First-principles data

MACE-MPA-0 (machine-learned potential) gives Br2INa [P6_3/mmc, No. 194] a volume of 41 Å³/atom. SevenNet-0 (machine-learned potential) gives LaLuO9Y4 [Cm, No. 8] a volume of 14 Å³/atom. r2SCAN+U+rVV10 gives Br6MnRb2 [Fm-3m, No. 225] a volume of 30 Å³/atom. SevenNet-l3i5 (machine-learned potential) gives C2CrMo3N2 [P3m1, No. 156] a volume of 10 Å³/atom.